Computed values

[GGA-PBEsol] CuHg4 (Im-3m): logarithmic average phonon frequency ω_log = 4.1 meV, clean-limit London penetration depth = 37 nm, ξ_clean = 292 nm, superconducting gap variation over the Fermi surface = 36 %, λ × mean-squared phonon energy = 36 meV²
[GGA-PBEsol] Ti5Tc2Zn (P4/mmm): logarithmic average phonon frequency ω_log = 17.0 meV, clean-limit London penetration depth = 66 nm, ξ_clean = 46 nm, superconducting gap variation over the Fermi surface = 92 %, λ × mean-squared phonon energy = 295 meV²
[GGA-PBEsol] BaRh2C (P4/mmm): logarithmic average phonon frequency ω_log = 16.1 meV, clean-limit London penetration depth = 68 nm, ξ_clean = 936 nm, λ × mean-squared phonon energy = 435 meV²
[GGA-PBEsol] BaRh2P2 (I4/mmm): logarithmic average phonon frequency ω_log = 17.1 meV, clean-limit London penetration depth = 56 nm, ξ_clean = 415 nm, superconducting gap variation over the Fermi surface = 94 %, λ × mean-squared phonon energy = 275 meV²
[GGA-PBEsol] ThSi (Pnma): logarithmic average phonon frequency ω_log = 15.1 meV, clean-limit London penetration depth = 80 nm, ξ_clean = 1004 nm, λ × mean-squared phonon energy = 186 meV²
[GGA-PBEsol] A15 Ti3Hg (Pm-3n): logarithmic average phonon frequency ω_log = 20.9 meV, λ × mean-squared phonon energy = 160 meV²
[GGA-PBEsol] BaAu (Pm-3m): logarithmic average phonon frequency ω_log = 6.4 meV, clean-limit London penetration depth = 44 nm, ξ_clean = 978 nm, λ × mean-squared phonon energy = 29 meV²
[GGA-PBEsol] Ti3ON (R3m): logarithmic average phonon frequency ω_log = 29.7 meV, clean-limit London penetration depth = 60 nm, ξ_clean = 46 nm, superconducting gap variation over the Fermi surface = 59 %, λ × mean-squared phonon energy = 864 meV²
[r²SCAN] NbGa3 (I4/mmm): logarithmic average phonon frequency ω_log = 18.8 meV, λ⟨ω²⟩ (r2SCAN) = 48 meV²
[r²SCAN] TiZnAl2 (P4/mmm): logarithmic average phonon frequency ω_log = 29.2 meV, λ⟨ω²⟩ (r2SCAN) = 156 meV²
[GGA-PBEsol] LaAl (Cmcm): logarithmic average phonon frequency ω_log = 11.8 meV, λ × mean-squared phonon energy = 64 meV²
[GGA-PBEsol] CdIn3 (Pm-3m): logarithmic average phonon frequency ω_log = 5.6 meV, clean-limit London penetration depth = 27 nm, ξ_clean = 415 nm, superconducting gap variation over the Fermi surface = 30 %, λ × mean-squared phonon energy = 48 meV²